DFT results

When GaLiO2 [Pna2_1, no. 33] is calculated with rVV10, the isotropic modulus of rigidity is 46.6 GPa, the E_iso is 119 GPa, the aggregate Poisson's ratio is 0.280, the elastic stiffness coefficient c11 is 169 GPa, the elastic stiffness coefficient c12 is 68.8 GPa and the elastic stiffness coefficient c13 is 52.6 GPa.
Experimentally, Al0.40Ga0.60As (alloy, F-43m) has a band gap of 1.92 eV (film, 296 K, band-edge photoluminescence peak energy, composition by AES). When Al2Ga3As5 [I-4m2, no. 119] (biaxially strained by +2% in the (001) plane) is calculated with HSE (remark: doubtful: the k-mesh, or the interpolation on it, may be too coarse), the theoretical lowest direct band-gap energy E_dir is 1.510 eV.
When GaCuPtMn [F-43m, no. 216] is calculated with r²SCAN, the abs. cross section per particle volume (small sphere in water, 400–700 nm) is 23 μm²/μm³ and the abs. cross section per particle volume (small sphere in water, 700–1350 nm) is 6.5 μm²/μm³.
Experimentally, Mn2PrO5 (Pbam) has a density of 5.9 g/cm³ (X-ray). When mullite-type Mn2PrO5 is calculated with r2SCAN+U (remark: 4f levels left out), the E_hull is 0.0 meV atom⁻¹, the ρ is 5.81 g cm⁻³ and the net moment of the non-4f electrons is 0.00 μB per formula unit.
We ran HSE on P on Si's site next to interstitial O in β-Si3N4 [P63/m] (remark: the host may rearrange around P_Si–O_i(-3); shallow levels aren't counted) and found that its lowest stable q is -3 e.
We ran r²SCAN on Nb3In [Pm-3n] (+2% biaxial strain in the (001) plane) and found that its ρ is 8.563 g cm⁻³, its mean nearest-neighbour (NN) spacing is 2.699 Å, its shortest In nearest-neighbour distance is 2.956 Å, its largest In–ligand distance in the first coordination shell is 3.007 Å and its out-of-plane strain normal to (001) is -1.861 %.
When ZnY2GeO6 [P2_1/c, no. 14] is calculated with r²SCAN, the ρ is 5.23 g cm⁻³, the energy above the convex hull of competing phases is 67 meV atom⁻¹ and the crystal binding energy relative to isolated atoms is 5.86 eV atom⁻¹.
We ran r2SCAN with HSE06 band edges on N on O's site in MoO3 [Pna21] (site 4a at 0.2 0.29 0.46, in the growth that favours it most) and found that its formation energy (charge +2, Fermi level at VBM) is 0.38 eV, its formation energy (charge 0, Fermi level at VBM) is 4.47 eV and its formation energy (charge -1, Fermi level at VBM) is 5.92 eV.
We ran PET-OMAD-S (machine-learned potential) on Be2Si2P3Bi [C2, no. 5] and found that its VRH shear modulus G is 50.70 GPa, its isotropic Young's modulus in the Voigt–Reuss–Hill (VRH) scheme is 125.8 GPa, its ν (Hill average) is 0.241, its v_L (polycrystal) is 5.929 km s⁻¹, its v_t (polycrystal) is 3.463 km s⁻¹ and its elastic Debye temperature θ_D is 432.6 K.
When AuSnBi [R-3m] is calculated with r2SCAN-L (remark: doubtful: it includes the strain energy of another functional's geometry), the enthalpy of formation is 0.01 eV atom⁻¹.
We ran HSE12s on InPO4 [I-4] and found that its theoretical lowest direct band-gap energy E_dir is 6.013 eV.
When Al2Zn9Ba [I4_1/amd, no. 141] is calculated with r²SCAN, the DOS at E_F is 0.29 per eV per atom.